| compound | space group | method | lowest zone-centre optic mode frequency (negative when imaginary) [cm⁻¹] |
|---|---|---|---|
| Ga$_{3}$NPSb | P3m1 | r2SCAN | 49.82 |